Computed values

| Formula | Symmetry | Theory | Result |
|---|---|---|---|
| GaAlAsP | R3m | r²SCAN | percent expansion of the a axis for 1% volume expansion 0.34; percentage lattice strain Δc/c at 1% volume dilatation 0.33 |
| RbTa(PO4)2 | C2/m | r²SCAN | percent expansion of the a axis for 1% volume expansion 0.30; percentage b-axis strain at 1% volumetric strain 0.03; percentage lattice strain Δc/c at 1% volume dilatation 0.65 |